## PdPt₃S₄ [Cmmm, #65]
DFT-r2SCAN results
total spin moment: 0.00 μB/formula unit

## TaSe2I2 [P-1]
HSE06+D3 results
total spin moment: 0.00 μB/formula unit

## V₂TaNbO₈ [C222, #21]
DFT-PBE results
remark: another spin order may be lower
total spin moment: 3.83 μB/formula unit

## Y₂IrTe [R3̄m, #166]
r2SCAN+rVV10 results
total spin moment: 0.00 μB/formula unit

## Mn₂ZrN₄ [Fd3̄m, #227]
DFT-r2SCAN results
total spin moment: 6.00 μB/formula unit

## Co₂NiCu₃ [P3m1, #156]
MGGAC results
remark: another spin order may be lower
total spin moment: 4.22 μB/formula unit

## Al2SeS [R3m]
DFT-r2SCAN results
total spin moment: 0.00 μB/formula unit

## Bi₄GeTe₇ [P3̄m1, #164]
r2SCAN+rVV10 results
total spin moment: 0.00 μB/formula unit

## VPdAu₆ [P4/mmm, #123]
DFT-r2SCAN results
total spin moment: 0.00 μB/formula unit

## NiNb₂N₄ [C2/m, #12]
DFT-r2SCAN results
remark: the magnetic order is undecided
total spin moment: 0.23 μB/formula unit

## Nb2CoIrPd8 [P-4m2]
DFT-PBEsol results
remark: another spin order may be lower
total spin moment: 1.94 μB/formula unit

## Mn₄AgC₂As [P6̄m2, #187]
DFT-r2SCAN results
remark: another spin order may be lower
total spin moment: 10.01 μB/formula unit

## MgCoGe₂O₆ [P1̄, #2]
r2SCAN+U results
total spin moment: 0.00 μB/formula unit

## Ag₂MnGaSe₄ [C2, #5]
DFT-r2SCAN results
remark: another spin order may be lower
total spin moment: 4.00 μB/formula unit

## YPt2Sn2 [P21/m]
DFT-r2SCAN results
total spin moment: 0.00 μB/formula unit

## InSnBr₃ [Cmcm, #63]
r2SCAN+rVV10 results
total spin moment: 0.00 μB/formula unit

## Li₃Ag₂NpS₆ [C2/m, #12]
DFT-r2SCAN results
total spin moment: 0.00 μB/formula unit

## C15 Laves phase BaPd2 [Fd-3m]
DFT-r2SCAN results
total spin moment: 0.00 μB/formula unit

## Mn₃Fe₂Ge₃ [P6₃/mcm, #193]
DFT-r2SCAN results
total spin moment: 14.59 μB/formula unit

## Ni₂Co₅Ru₃ [Amm2, #38]
DFT-r2SCAN results
remark: another spin order may be lower
total spin moment: 11.15 μB/formula unit

## lithium metaarsenate [R3c, #161]
DFT-r2SCAN results
total spin moment: 0.00 μB/formula unit

## Ca8Si19O40F12 [P2]
DFT-r2SCAN results
total spin moment: 0.00 μB/formula unit

## Nb₆Cu₄Ga₃ [C2/m, #12]
DFT-r2SCAN results
total spin moment: 0.00 μB/formula unit

## Sc₄Nb₄F₂₇ [P1̄, #2]
DFT-r2SCAN results
remark: the magnetic order is undecided
total spin moment: 3.00 μB/formula unit

## ZrTiCo [Imma, #74]
DFT-PBEsol results
total spin moment: 0.00 μB/formula unit

## Sr₃HgHf₂Zr₂O₁₂ [P1, #1]
DFT-r2SCAN results
total spin moment: 0.00 μB/formula unit

## half-Heusler LiAlGe
DFT-r2SCAN results
total spin moment: 0.00 μB/formula unit

## Cr3ReB2 [Pmc21]
DFT-r2SCAN results
total spin moment: 0.00 μB/formula unit

## Ga₂NpF₆ [P3̄m1, #164]
r2SCAN+rVV10 results
total spin moment: 0.00 μB/formula unit

## Ca3NiN3 [Cmcm]
DFT-PBEsol results
remark: another spin order may be lower
total spin moment: 1.00 μB/formula unit

## CaHgCdF₆ [P6̄, #174]
r2SCAN+rVV10 results
total spin moment: 0.00 μB/formula unit

## GeSiO4 [I-4]
DFT-HSE06 results
total spin moment: 0.00 μB/formula unit